Calculated properties

Al2 Hg3 Se6 (R3, rhombohedral)
functional: GW (G0W0 from r2SCAN)
calculated minimum direct band gap: 1.562 eV

Li1 O2 Y1 (P4/nmm, tetragonal)
functional: HSE06+D3
calculated minimum direct band gap: 2.937 eV
median optical excitation energy: 10.96 eV

Cl2 F2 La2 Se1 (R-3m, rhombohedral), -1.2% [1-100] uniaxial strain
functional: DD-r2SCANH+SOC
calculated minimum direct band gap: 4.510 eV

ordered In0.2Al0.8Sb0.8As0.2 (R3m, rhombohedral)
functional: DFT-HSE06
calculated minimum direct band gap: 0.489 eV
harmonic mean of the directional hole effective masses: 0.198 m₀

Br2 Li4 O1 (I4/mmm, tetragonal)
functional: DFT-HSE06
calculated minimum direct band gap: 6.200 eV

ordered Ga0.4Al0.6As (I-4m2, tetragonal)
functional: DFT-r2SCAN
calculated minimum direct band gap: 1.620 eV

Al1 Ga2 P3 (I-4m2, tetragonal)
functional: evGW0@r2SCAN
calculated minimum direct band gap: 2.646 eV

Ba3 O8 Sb2 (R-3m, rhombohedral), keeping the Ba3As2O8 lattice
functional: DFT-PBEsol
calculated minimum direct band gap: 2.986 eV

Ag2 Ra1 S4 Si1 (I-42m, tetragonal)
functional: DD-RSH-CAM
calculated minimum direct band gap: 3.347 eV

ordered Sc0.25Al0.75N (Amm2, orthorhombic), +2% biaxial strain parallel to (010)
functional: DFT-HSE06
calculated minimum direct band gap: 4.364 eV

Al3 As1 P1 Sb1 (C222, orthorhombic), -3% [010] uniaxial strain
functional: B3PW91
calculated minimum direct band gap: 2.244 eV

Bi1 Ga1 O3 (Cm, monoclinic), under 3 GPa
functional: DFT-HSE06
calculated minimum direct band gap: 4.002 eV